| Compound | Symmetry | System | Functional | Result |
|---|---|---|---|---|
| rhombohedral CuMgF6 | R-3, #148 | - | DFT-r2SCAN | stiffness matrix element C11 72.1 GPa; stiffness matrix element C12 3.0 GPa; stiffness matrix element C13 37.7 GPa; stiffness matrix element C33 103 GPa; stiffness matrix element C44 53.0 GPa; stiffness matrix element C14 -23.4 GPa |
| monoclinic Ca2AtCl3 | C2/m, #12 | - | r²SCAN+rVV10 | E_vac − E_CBM (monolayer) 2.25 eV; layer thickness z_max − z_min from atomic coordinates 4.56 Å; bulk interlayer spacing 6.42 Å; nearest atom-pair distance across the interlayer gap 3.92 Å |
| trigonal Ta2C (01-11) on a hexagonal InN (11-20) substrate | - | - | r²SCAN+rVV10 | smallest cross-interface atomic separation 1.97 Å; interface dipole barrier 0.0247 eV |
| orthorhombic MnGaAlO4 | Cmcm, #63 | - | r²SCAN+U shifted to the HSE06 gap | index of refraction for a-polarized light (589 nm) 1.82; RI at 589 nm (along b) 1.86; real part of the refractive index for E ∥ c at 589 nm 1.85 |
| orthorhombic Ti2NbSnN | Cmcm, #63 | - | DFT-r2SCAN | enthalpy of formation -0.94 eV/atom |
| tetragonal CsInCl3 | I4/m, #87 | - | revPBE+D3 | lattice constant a 17.195 Å; lattice constant c 11.171 Å |
| triclinic MnAl2SeS3 | P1, #1 | - | DFT-r2SCAN | largest sphere-integrated spin magnetic moment 4.23 Bohr magnetons |
| tetragonal BeZnGe2As4 | I-42m, #121 | at 300 K | DFT-r2SCAN | phonon frequency below which 50% of the heat is carried for a grain size of 100 nm 80 cm^-1; phonon frequency below which 90% of the heat is carried for a grain size of 100 nm 172 cm^-1 |
| monoclinic Na8Cu5O10 | Cm, #8 | - | DFT-r2SCAN | 3d-projected electron count per Cu site in the occupied bands 9.1; centroid of the occupied Cu 3d PDOS (E_VBM = 0) -3.24 eV; 2p-projected electron count per O site in the occupied bands 5.2; centroid of the occupied O 2p PDOS (E_VBM = 0) -3.30 eV |
| CuAlSi | F-43m | - | DFT-r2SCAN | ε2 at 3 eV excluding the intraband (Drude) term 50; ε2 at 5 eV excluding the intraband (Drude) term 7.5 |
| half-Heusler YbPtSb | - | - | DFT-r2SCAN | lightness in the CIE L*a*b* color space 68; a* coordinate in CIELAB color space -3; colour coordinate b* -6; C* 7 |
| tetragonal CuMg2GaS4 | I-42m, #121 | (101) facet, terminated by a half-occupied layer of Cu, with S beneath | DFT-r2SCAN | E_surf 0.68 J/m² |
| cubic W6Ni6C | Fd-3m, #227 | - | DFT-r2SCAN | B0 314 GPa |
| monoclinic InAl3N4 | Cm, #8 | manganese substitutional on indium | r²SCAN with HSE06 band edges | double donor level (+1/+2) above Ev 0.84 eV; double donor level (+1/+2) below Ec 2.66 eV; donor level (0/+1) above Ev 1.55 eV; donor level (0/+1) below Ec 1.95 eV; acceptor level (−1/0) above Ev 2.48 eV; acceptor level (−1/0) below Ec 1.03 eV |
| TiPtAu | P4/nmm | - | DFT-HSE06 | calculated electronic band gap 0.00 eV |
| triclinic C17H14O6 | P-1, #2 | - | r²SCAN+rVV10 | enthalpy of formation -0.29 eV/atom |